Computed values

- Cl$_{5}$Fr$_{6}$I (space group C2/m): r2SCAN+rVV10 energy above hull 60 meV/atom, density 4.89 g/cm³, formation energy with spin-orbit coupling -2.118 eV/atom
- AlGa$_{2}$N$_{3}$ (space group Imm2), V$_{\mathrm{N}}$, site 4d at 0 0.16 0.76: DD-RSH-CAM transition level above valence band (+3/+2) 0.83 eV, transition level below conduction band (+3/+2) 3.50 eV, transition level above valence band (+2/+1) 0.94 eV, transition level below conduction band (+2/+1) 3.39 eV, transition level above valence band (+1/0) 3.76 eV, transition level below conduction band (+1/0) 0.56 eV
- Mn$_{2}$NiZr$_{3}$ (space group P4/mmm): r2SCAN bulk modulus 98 GPa
- orthorhombic Ag$_{3}$Sn(021)/orthorhombic BaGeO$_{3}$(001) interface: r2SCAN+rVV10 shortest distance across 2.18 Å, interface dipole 1.98 eV